Formula	Space group	System	Functional	Remark	Result
CsBa2O6I	R3	-	TASK	-	average electron effective mass 1.54 m0
Chevrel-phase SnMo6Se8	-	-	r2SCAN meta-GGA	-	average partial charge on tin by Bader partitioning 1.06 e; average partial charge on molybdenum by Bader partitioning 0.84 e; average partial charge on selenium by Bader partitioning -0.76 e
Mg2GaSbN4	Pmn21	Ga vacancy	r²SCAN with HSE06 band edges	further charges may be stable	zero-phonon line for hole capture in charge state -1 1.67 eV; structural relaxation energy after a defect of charge -1 captures a hole 0.40 eV; mean phonon energy Eph for capture of a hole by the -1 charge state 71 meV; lower bound on the HR factor for hole capture at charge -1 5.6; classical nonradiative hole-trapping barrier (defect charge -1 before capture) 1.00 eV; Eem (radiative h⁺ capture, initial charge -1) 1.27 eV
NaY(BH4)4	Cmcm, No. 63	holes	r²SCAN + spin-orbit coupling	-	thermopower at 600 K for a doping level of 1e+18 cm⁻³ 792 μV K⁻¹; thermopower at 600 K for a doping level of 1e+19 cm⁻³ 594 μV K⁻¹; thermopower at 600 K for a doping level of 1e+20 cm⁻³ 395 μV K⁻¹; thermopower at 600 K for a doping level of 1e+21 cm⁻³ 194 μV K⁻¹
Tl3La3NpS8	R-3m, No. 166	-	r²SCAN+rVV10	-	Vzz(Tl) -6.15 ×10²¹ V/m²; Tl-site field-gradient asymmetry parameter 0.05; Vzz(La) 7.95 ×10²¹ V/m²; La-site field-gradient asymmetry parameter 0.27; size of the La NMR quadrupolar coupling CQ 39.6 MHz; maximum lanthanum nuclear quadrupole resonance (NQR) frequency 8.43 MHz
MoZn3	Pm-3m, No. 221	-	r2SCAN meta-GGA	metallic, and in good metals electrons carry most of the heat	Wiedemann–Franz electronic thermal conductivity at 300 K 80 W/(m·K); B/G 1.73; longitudinal speed of sound 5.61 km s⁻¹; transverse sound velocity 3.20 km s⁻¹; Debye velocity 3.56 km s⁻¹; Debye temperature θD 440 K; theoretical minimum κL 1.2 W/(m·K)
Ni(N2H5)2(SO4)2	P-1, No. 2	-	HSE06 hybrid DFT	-	calculated direct gap Eg^dir 5.58 eV
Rb4Te2S5	Cm, No. 8	-	r²SCAN + spin-orbit coupling	-	r²SCAN bandgap including SOC 1.54 eV
wurtzite-stannite Cu2HgGeS4	Pmn21	F on S's site, site 4b at 0.23 0.84 0.14, in the growth that favours it most	r²SCAN with HSE06 band edges	-	formation energy with the Fermi level at midgap 0.96 eV
KSeO4	P-1, No. 2	+2.25% uniaxial deformation along [100], cell otherwise fixed	vdW-DF2	-	average electron effective mass 1.17 m0
Ba2NiTe4O10Cl2	P-1, No. 2	at T = 300 K	r²SCAN+U	-	κph ∥ a 1.8 W/(m·K); κ_lat (b axis) 1.4 W/(m·K); κ_lat (c axis) 2.1 W/(m·K)
HgCrNpO6	C2/c, No. 15	-	r2SCAN meta-GGA	-	density of states effective mass for electrons 1.8 m0; effective DOS Nc (T = 300 K) 6e+19 cm^-3; energy offset of the next same-spin conduction band 0.00 eV; spin splitting between the conduction band edges 1.26 eV; effective mass (holes) 2.1 m0; valence-band density-of-states effective mass 1.5 m0